First-principles data

SevenNet-0 (machine-learned potential) gives Cs2BaCdAs2 in C2 a unit cell volume of 1934 Å³, a number of atoms in the cell of 48 and a volume per atom of 40.28 Å³.

PBEsol predicts that zinc blende indium antimonide in F-43m has a conventional cell volume of 277.4 Å³ and a number of formula units Z of 4.

PBEsol predicts that GeBi3O7 in C2221 has a cell volume (Z = 4) of 600.2 Å³.

r2SCAN+D3(BJ) gives CuAuCdSiTe4 in I-4 a cell volume of 461.1 Å³ and a number of formula units Z of 2.

r2SCAN+D3 gives Sr2BiI2 in R-3m a volume of the conventional unit cell (hexagonal axes) of 634.8 Å³ and a number of atoms in the cell of 15.

PBEsol predicts that A15 Ta3Au has a cell volume V (8 atoms) of 139.5 Å³.

r2SCAN+U+rVV10 gives K2CrCl4 (potassium tetrachlorochromate(II)) in I4/mmm a unit cell volume of 373.2 Å³ and a number of atoms in the cell of 14.

PET-OMat-S (machine-learned potential) predicts that Zr2CrN in P-3m1 has a unit cell volume (8 atoms) of 129.4 Å³ and a volume per atom of 16.17 Å³.

PBEsol predicts that BaBiO2Br in I4mm has a volume of the unit cell of 222.5 Å³, a number of formula units Z of 2 and a volume per atom of 22.25 Å³.

PET-OMat-S (machine-learned potential) gives Pd6Si2Ge in P-6 a unit cell volume (Z = 1) of 132.6 Å³.

r2SCAN-L gives VO (vanadium monoxide) in P4/nmm a conventional cell volume (Z = 2) of 35.81 Å³ and a volume per atom of 8.954 Å³.

MACE-MPA-0 (machine-learned potential) gives Zr2Hf3TiO2 in Imm2 a volume of the conventional unit cell (16 atoms) of 268.6 Å³.

PET-OMat-S (machine-learned potential) gives SrCa3Cu4 in P3m1 a unit cell volume of 221.8 Å³, a number of atoms in the cell of 8 and a volume per atom of 27.73 Å³.

r2SCAN predicts that ZrSnTe in P4/nmm has a unit cell volume of 147.3 Å³ and a number of formula units Z of 2.

PBE gives YGa2InN4 in P2/m a cell volume of 96.89 Å³ and a number of formula units Z of 1.

PET-OMat-S (machine-learned potential) predicts that AlGa3As4 in Pm-3m has a volume of the conventional unit cell of 154.4 Å³, a number of atoms in the cell of 8 and a volume per atom of 19.30 Å³.

HSE06 predicts that Ga2RuIr in Fm-3m has a cell volume V of 216.4 Å³ and a number of atoms in the cell of 16.

PBE+D3(BJ) gives Sn2SSe3 in P3m1 a unit-cell volume of 297.5 Å³ and a number of atoms in the cell of 12.

GFN1-xTB (tight binding) gives NaCl-type indium phosphide a unit cell volume of 160.5 Å³ and a number of atoms in the cell of 8.

r2SCAN predicts that 1T-tantalum carbosulfide has a unit cell volume (Z = 1) of 83.10 Å³ and a volume per atom of 16.62 Å³.

r2SCAN predicts that Ti4RhBi2 in I4/mcm has a unit-cell volume of 569.0 Å³ and a number of atoms in the cell of 28.

HSE06 predicts that Mg4Al in I4/m has a unit cell volume of 214.1 Å³, a number of atoms in the cell of 10 and a volume per atom of 21.41 Å³.

PET-OMAD-S (machine-learned potential) predicts that TaNb5As6 in P-6m2 has a volume of the unit cell (Z = 1) of 205.3 Å³ and a volume per atom of 17.11 Å³.

HSE06 predicts that CdIn4As4Se in R3m has a cell volume V (hexagonal axes, 30 atoms) of 858.5 Å³.

PET-OMat-S (machine-learned potential) predicts that KLaSi4 in Pmmm has a volume of the conventional unit cell of 158.7 Å³ and a number of formula units Z of 1.

MACE-MPA-0+D3(BJ) (machine-learned potential) predicts that NbN (niobium nitride) in I4_1md has a unit cell volume (Z = 4) of 86.30 Å³.

PET-OMat-S (machine-learned potential) gives BiPb2TaO6 in Pmm2 a unit-cell volume of 176.3 Å³ and a number of formula units Z of 1.

TM predicts that Ta2WMoP4 in Pmm2 has a cell volume of 119.1 Å³ and a number of atoms in the cell of 8.

HSE06 predicts that LiSb3O4F2 in Amm2 (remark: doubtful: two programs disagree under PBEsol) has a volume of the unit cell of 321.3 Å³ and a number of atoms in the cell of 20.

r2SCAN predicts that Sm2SbN in P4/nmm has a volume of the conventional unit cell of 195.4 Å³, a number of atoms in the cell of 8 and a volume per atom of 24.42 Å³.

HSE06+D3 predicts that C2HgN2 in I-42d has a cell volume V of 835.8 Å³, a number of formula units Z of 8 and a volume per atom of 20.89 Å³.

PBEsol predicts that BaAg2GaSe4 in I-42m has a unit cell volume of 400.2 Å³ and a number of formula units Z of 2.